First-principles data

formula & symmetry & functional & remark & result \\
\hline
Cd$_4$S$_2$TeSe & Amm2 & DFT-PBEsol & - & cell volume V 891.2 Å³; number of formula units Z 4; volume per atom 27.85 Å³ \\
HfInB & P-3m1 & DFT-r2SCAN & - & volume of the unit cell 97.86 Å³; number of formula units Z 2 \\
Ga$_4$SnSe$_7$ & Pc & PBE+D3 & D3 may have made this false & unit cell volume 633.1 Å³; number of atoms in the cell 24 \\
YSc$_4$N$_5$ & C2/m & DFT-r2SCAN & - & cell volume 482.0 Å³; number of atoms in the cell 40 \\
rutile SnO$_2$ & P4$_2$/mnm & PET-OMAD-S (machine-learned potential) & - & unit cell volume (Z = 2) 73.08 Å³ \\
GaSb & - & DFT-r2SCAN & - & cell volume 230.7 Å³; number of formula units Z 4; volume per atom 28.84 Å³ \\
2H-WTe2 & P63/mmc & r²SCAN+rVV10 & - & unit-cell volume (Z = 2) 154.5 Å³ \\
L12 MnPt$_3$ & - & DFT-r2SCAN & - & unit cell volume (Z = 1) 59.72 Å³ \\
ScTi4AlN2 & P-6m2 & MACE-MPA-0 (machine-learned potential) & - & volume of the conventional unit cell 113.4 Å³; number of formula units Z 1 \\
CdO & P3m1 & DFT-PBEsol & - & cell volume V (Z = 5) 163.2 Å³; volume per atom 16.32 Å³ \\
TiPdZn$_2$ & Imm2 & DFT-HSE06 & - & volume of the unit cell (8 atoms) 117.3 Å³ \\
Ba$_2$NiCdC$_6$ & Fm$\bar{3}$m & MACE-MPA-0 (machine-learned potential) & - & cell volume 656.1 Å³; number of atoms in the cell 40 \\
InBiTe$_2$ & R3m & DFT-PBEsol & - & unit-cell volume (hexagonal axes) 397.2 Å³; number of formula units Z 3; volume per atom 33.10 Å³ \\
Tl$_3$OI & P6$_3$/mmc & r²SCAN+rVV10 & - & unit cell volume 285.3 Å³; number of atoms in the cell 10 \\
KCdScBr6 & P-31c & r²SCAN+rVV10 & - & volume of the conventional unit cell 588.6 Å³; number of atoms in the cell 18; volume per atom 32.70 Å³ \\
tetragonal scheelite BiVO$_4$ & - & r²SCANh & - & unit-cell volume (24 atoms) 302.4 Å³; volume per atom 12.60 Å³ \\
In$_2$Se$_2$S & Cc & DFT-r2SCAN & - & volume of the conventional unit cell 582.2 Å³; number of formula units Z 4 \\
VCr$_5$ & Cmmm & PET-OMat-S (machine-learned potential) & - & cell volume (Z = 2) 141.5 Å³ \\
YNiSiN & P4/nmm & DFT-PBEsol & - & unit cell volume 106.4 Å³; number of atoms in the cell 8 \\
ScInN2 & P4/mmm & PET-OMAD-S (machine-learned potential) & - & unit cell volume 47.66 Å³; number of formula units Z 1 \\
TiPt$_2$CuAl$_2$ & P2/m & DFT-r2SCAN & - & unit-cell volume (Z = 2) 180.1 Å³ \\
B20 NiSi & P213 & DFT-PBEsol & - & unit cell volume (Z = 4) 89.23 Å³; volume per atom 11.15 Å³ \\
BaHgGe$_2$O$_6$ & C2/c & DFT-r2SCAN & - & unit cell volume 640.4 Å³; number of atoms in the cell 40 \\
Sc$_4$TiCd$_5$ & P4/mmm & DFT-PBEsol & - & unit-cell volume (Z = 1) 205.2 Å³; volume per atom 20.52 Å³ \\